r²SCAN run on CoZn3 in P63/mmc finished: unit cell volume (8 atoms) = 102.4 Å³
GGA-PBEsol run on LiGaO2 in Imma finished: unit cell volume (32 atoms) = 273.0 Å³, volume per atom = 8.530 Å³
r²SCAN run on PtInTaO6 in P42nm finished: unit cell volume = 212.8 Å³, number of atoms in the cell = 18
r²SCAN run on LaLu5Ru2Rh2 in Cm finished: unit cell volume = 455.2 Å³, number of formula units Z = 2